r²SCAN + SOC run on Ge2Ta2O7 [Cmc21, orthorhombic], mobile electrons finished: 300 K Seebeck coefficient when doped to 1e+18 carriers per cubic centimeter = -512 uV/K, 300 K Seebeck coefficient when doped to 1e+19 carriers per cubic centimeter = -316 uV/K, 300 K Seebeck coefficient when doped to 1e+20 carriers per cubic centimeter = -135 uV/K, 300 K Seebeck coefficient when doped to 1e+21 carriers per cubic centimeter = -41 uV/K
HSE06 + SOC run on BaZn2O3 [Immm, orthorhombic], mobile electrons finished: 300 K Seebeck coefficient when doped to 1e+18 carriers per cubic centimeter = -348 uV/K, 300 K Seebeck coefficient when doped to 1e+19 carriers per cubic centimeter = -164 uV/K, 300 K Seebeck coefficient when doped to 1e+20 carriers per cubic centimeter = -47 uV/K
r²SCAN + SOC run on Cs2Ni3Se4 [Fmmm], electrons (remark: The undoped crystal's own electrons and holes change the coefficient by 10 μV/K or more up to 10¹⁸ per cm³ at 600 K and up to 10¹⁹ at 900 K, and the second set's often at heavier doping and lower temperature too. Those values hang on the gap, and on giving electrons and holes the same relaxation time. r2SCAN usually makes a gap too narrow. HSE06 gives these bands a gap of 1.93 eV) finished: 300 K Seebeck coefficient when doped to 1e+18 carriers per cubic centimeter = -669 uV/K, 300 K Seebeck coefficient when doped to 1e+19 carriers per cubic centimeter = -471 uV/K, 300 K Seebeck coefficient when doped to 1e+20 carriers per cubic centimeter = -280 uV/K, 300 K Seebeck coefficient when doped to 1e+21 carriers per cubic centimeter = -108 uV/K
r²SCAN + SOC run on CsTa(PO4)2 [C2/m], holes (remark: The holes are so heavy that they may hop rather than move in bands, which the calculation assumes) finished: 300 K Seebeck coefficient when doped to 1e+18 carriers per cubic centimeter = 717 uV/K, 300 K Seebeck coefficient when doped to 1e+19 carriers per cubic centimeter = 519 uV/K, 300 K Seebeck coefficient when doped to 1e+20 carriers per cubic centimeter = 321 uV/K, 300 K Seebeck coefficient when doped to 1e+21 carriers per cubic centimeter = 124 uV/K
HSE06 run on TlDySe2 [R-3m], electrons finished: 300 K Seebeck coefficient when doped to 1e+18 carriers per cubic centimeter = -609 uV/K, 300 K Seebeck coefficient when doped to 1e+19 carriers per cubic centimeter = -412 uV/K, 300 K Seebeck coefficient when doped to 1e+20 carriers per cubic centimeter = -225 uV/K, 300 K Seebeck coefficient when doped to 1e+21 carriers per cubic centimeter = -84 uV/K
r²SCAN + SOC run on LaInTe2 [Amm2, orthorhombic], positive charge carriers (holes) (remark: The undoped crystal's own electrons and holes change the coefficient by 10 μV/K or more up to 10¹⁹ per cm³ at 600 K and up to 10²⁰ at 900 K, and the second set's often at heavier doping and lower temperature too. Those values, of which some even have their sign reversed, hang on the gap, and on giving electrons and holes the same relaxation time. r2SCAN usually makes a gap too narrow. HSE06 gives these bands a gap of 0.41 eV) finished: 300 K Seebeck coefficient when doped to 1e+18 carriers per cubic centimeter = 431 uV/K, 300 K Seebeck coefficient when doped to 1e+19 carriers per cubic centimeter = 244 uV/K, 300 K Seebeck coefficient when doped to 1e+20 carriers per cubic centimeter = 80 uV/K, 300 K Seebeck coefficient when doped to 1e+21 carriers per cubic centimeter = 33 uV/K
HSE06 + SOC run on 1T-tin diselenide [P-3m1, trigonal], positive charge carriers (holes) finished: 300 K Seebeck coefficient when doped to 1e+18 carriers per cubic centimeter = 621 uV/K, 300 K Seebeck coefficient when doped to 1e+19 carriers per cubic centimeter = 423 uV/K, 300 K Seebeck coefficient when doped to 1e+20 carriers per cubic centimeter = 234 uV/K, 300 K Seebeck coefficient when doped to 1e+21 carriers per cubic centimeter = 79 uV/K
r²SCAN + SOC run on Mg3(AsO4)2 (magnesium arsenate) [P21/c, monoclinic], mobile electrons finished: 300 K Seebeck coefficient when doped to 1e+18 carriers per cubic centimeter = -394 uV/K, 300 K Seebeck coefficient when doped to 1e+19 carriers per cubic centimeter = -204 uV/K, 300 K Seebeck coefficient when doped to 1e+20 carriers per cubic centimeter = -64 uV/K
r²SCAN + SOC run on Na3SnSi3O9F [C2/m], holes (remark: The holes are so heavy that they may hop rather than move in bands, which the calculation assumes) finished: 300 K Seebeck coefficient when doped to 1e+18 carriers per cubic centimeter = 702 uV/K, 300 K Seebeck coefficient when doped to 1e+19 carriers per cubic centimeter = 503 uV/K, 300 K Seebeck coefficient when doped to 1e+20 carriers per cubic centimeter = 305 uV/K, 300 K Seebeck coefficient when doped to 1e+21 carriers per cubic centimeter = 107 uV/K
HSE06 + SOC run on SrAg2Se2 [P-3m1, trigonal], positive charge carriers (holes) finished: 300 K Seebeck coefficient when doped to 1e+18 carriers per cubic centimeter = 442 uV/K, 300 K Seebeck coefficient when doped to 1e+19 carriers per cubic centimeter = 265 uV/K, 300 K Seebeck coefficient when doped to 1e+20 carriers per cubic centimeter = 153 uV/K, 300 K Seebeck coefficient when doped to 1e+21 carriers per cubic centimeter = 50 uV/K
HSE06 + SOC run on CaZnAs [C2/m, monoclinic], positive charge carriers (holes) finished: 300 K Seebeck coefficient when doped to 1e+18 carriers per cubic centimeter = 465 uV/K, 300 K Seebeck coefficient when doped to 1e+19 carriers per cubic centimeter = 269 uV/K, 300 K Seebeck coefficient when doped to 1e+20 carriers per cubic centimeter = 94 uV/K, 300 K Seebeck coefficient when doped to 1e+21 carriers per cubic centimeter = 30 uV/K
r²SCAN + SOC run on Sr3Al2Sn2 [Immm, orthorhombic], positive charge carriers (holes) (remark: The undoped crystal's own electrons and holes change the coefficient by 10 μV/K or more up to 10²¹ per cm³ at 300 K, up to 10²¹ at 600 K and up to 10²¹ at 900 K, and the second set's often at heavier doping and lower temperature too. Those values, of which some even have their sign reversed, hang on the overlap, and on giving electrons and holes the same relaxation time. r2SCAN can close a real gap. HSE06 gives these bands no gap) finished: 300 K Seebeck coefficient when doped to 1e+18 carriers per cubic centimeter = -2 uV/K, 300 K Seebeck coefficient when doped to 1e+19 carriers per cubic centimeter = -2 uV/K, 300 K Seebeck coefficient when doped to 1e+21 carriers per cubic centimeter = -7 uV/K
r²SCAN + SOC run on Y2SiO4(CO3) [P-1, triclinic], mobile electrons finished: 300 K Seebeck coefficient when doped to 1e+18 carriers per cubic centimeter = -747 uV/K, 300 K Seebeck coefficient when doped to 1e+19 carriers per cubic centimeter = -549 uV/K, 300 K Seebeck coefficient when doped to 1e+20 carriers per cubic centimeter = -351 uV/K, 300 K Seebeck coefficient when doped to 1e+21 carriers per cubic centimeter = -153 uV/K
r²SCAN + SOC run on Ba2Ca2Bi2Se [I4/mmm, tetragonal], mobile electrons (remark: The undoped crystal's own electrons and holes change the coefficient by 10 μV/K or more up to 10¹⁸ per cm³ at 600 K and up to 10¹⁹ at 900 K, and the second set's often at heavier doping and lower temperature too. Those values hang on the gap, and on giving electrons and holes the same relaxation time. r2SCAN usually makes a gap too narrow. HSE06 gives these bands a gap of 0.45 eV) finished: 300 K Seebeck coefficient when doped to 1e+18 carriers per cubic centimeter = -332 uV/K, 300 K Seebeck coefficient when doped to 1e+19 carriers per cubic centimeter = -155 uV/K, 300 K Seebeck coefficient when doped to 1e+20 carriers per cubic centimeter = -54 uV/K
HSE06 run on DyRh3C [Pm-3m, cubic], positive charge carriers (holes) finished: 300 K Seebeck coefficient when doped to 1e+18 carriers per cubic centimeter = -6 uV/K, 300 K Seebeck coefficient when doped to 1e+19 carriers per cubic centimeter = -6 uV/K, 300 K Seebeck coefficient when doped to 1e+20 carriers per cubic centimeter = -6 uV/K, 300 K Seebeck coefficient when doped to 1e+21 carriers per cubic centimeter = 17 uV/K
HSE06 + SOC run on K2Se3 (potassium triselenide) [Cmc21, orthorhombic], mobile electrons finished: 300 K Seebeck coefficient when doped to 1e+18 carriers per cubic centimeter = -476 uV/K, 300 K Seebeck coefficient when doped to 1e+19 carriers per cubic centimeter = -282 uV/K, 300 K Seebeck coefficient when doped to 1e+20 carriers per cubic centimeter = -113 uV/K, 300 K Seebeck coefficient when doped to 1e+21 carriers per cubic centimeter = -18 uV/K
r²SCAN + SOC run on Ge4TeSe3 [R3m, rhombohedral], mobile electrons (remark: The undoped crystal's own electrons and holes change the coefficient by 10 μV/K or more up to 10¹⁸ per cm³ at 300 K, up to 10¹⁹ at 600 K and up to 10²⁰ at 900 K, and the second set's often at heavier doping and lower temperature too. Those values hang on the gap, and on giving electrons and holes the same relaxation time. r2SCAN usually makes a gap too narrow. HSE06 gives these bands a gap of 0.21 eV) finished: 300 K Seebeck coefficient when doped to 1e+18 carriers per cubic centimeter = -203 uV/K, 300 K Seebeck coefficient when doped to 1e+19 carriers per cubic centimeter = -185 uV/K, 300 K Seebeck coefficient when doped to 1e+20 carriers per cubic centimeter = -65 uV/K, 300 K Seebeck coefficient when doped to 1e+21 carriers per cubic centimeter = -33 uV/K
HSE06 + SOC run on Bi2Ge3Te6 [R-3m, rhombohedral], positive charge carriers (holes) finished: 300 K Seebeck coefficient when doped to 1e+18 carriers per cubic centimeter = 409 uV/K, 300 K Seebeck coefficient when doped to 1e+19 carriers per cubic centimeter = 278 uV/K, 300 K Seebeck coefficient when doped to 1e+20 carriers per cubic centimeter = 171 uV/K
HSE06 + SOC run on Mg4GeSi [P4/mmm], electrons finished: 300 K Seebeck coefficient when doped to 1e+18 carriers per cubic centimeter = -327 uV/K, 300 K Seebeck coefficient when doped to 1e+19 carriers per cubic centimeter = -158 uV/K, 300 K Seebeck coefficient when doped to 1e+20 carriers per cubic centimeter = -72 uV/K
r²SCAN + SOC run on GaNbO4 (gallium niobate) [C2/m, monoclinic], mobile electrons finished: 300 K Seebeck coefficient when doped to 1e+18 carriers per cubic centimeter = -666 uV/K, 300 K Seebeck coefficient when doped to 1e+19 carriers per cubic centimeter = -468 uV/K, 300 K Seebeck coefficient when doped to 1e+20 carriers per cubic centimeter = -270 uV/K, 300 K Seebeck coefficient when doped to 1e+21 carriers per cubic centimeter = -89 uV/K
HSE06 + SOC run on AlAsS3 [C2/m, monoclinic], mobile electrons finished: 300 K Seebeck coefficient when doped to 1e+18 carriers per cubic centimeter = -546 uV/K, 300 K Seebeck coefficient when doped to 1e+19 carriers per cubic centimeter = -350 uV/K, 300 K Seebeck coefficient when doped to 1e+20 carriers per cubic centimeter = -169 uV/K, 300 K Seebeck coefficient when doped to 1e+21 carriers per cubic centimeter = -37 uV/K
HSE06 + SOC run on β-gallium(III) oxide [C2/m, monoclinic], positive charge carriers (holes) finished: 300 K Seebeck coefficient when doped to 1e+18 carriers per cubic centimeter = 752 uV/K, 300 K Seebeck coefficient when doped to 1e+19 carriers per cubic centimeter = 554 uV/K, 300 K Seebeck coefficient when doped to 1e+20 carriers per cubic centimeter = 356 uV/K, 300 K Seebeck coefficient when doped to 1e+21 carriers per cubic centimeter = 164 uV/K
r²SCAN + SOC run on ThGa2 [I41/amd, tetragonal], positive charge carriers (holes) (remark: The undoped crystal's own electrons and holes change the coefficient by 10 μV/K or more up to 10²⁰ per cm³ at 300 K, up to 10²⁰ at 600 K and up to 10²¹ at 900 K, and the second set's often at heavier doping and lower temperature too. Those values hang on the overlap, and on giving electrons and holes the same relaxation time. r2SCAN can close a real gap. HSE06 gives these bands no gap) finished: 300 K Seebeck coefficient when doped to 1e+18 carriers per cubic centimeter = 0 uV/K, 300 K Seebeck coefficient when doped to 1e+19 carriers per cubic centimeter = 6 uV/K, 300 K Seebeck coefficient when doped to 1e+20 carriers per cubic centimeter = 59 uV/K, 300 K Seebeck coefficient when doped to 1e+21 carriers per cubic centimeter = 35 uV/K
HSE06 + SOC run on CsPO3 [Pnma], holes (remark: The holes are so heavy that they may hop rather than move in bands, which the calculation assumes) finished: 300 K Seebeck coefficient when doped to 1e+18 carriers per cubic centimeter = 734 uV/K, 300 K Seebeck coefficient when doped to 1e+19 carriers per cubic centimeter = 536 uV/K, 300 K Seebeck coefficient when doped to 1e+20 carriers per cubic centimeter = 340 uV/K, 300 K Seebeck coefficient when doped to 1e+21 carriers per cubic centimeter = 159 uV/K